Calculated properties

a-O0.5714In0.1429Ga0.1429Zn0.1429, O vacancy (V_O)
functional: hybrid DFT (HSE06)
remark: this method failed its lab check; a learned potential made the glass; only 2 of 12 sites gave a value
standard deviation over sites of the 0/-2 transition level above the valence band edge: 0.11 eV

Fr2SnCl4 (I4/mmm)
functional: DFT (PBEsol)
remark: without LO-TO splitting
highest optical phonon frequency at Γ: 188 cm-1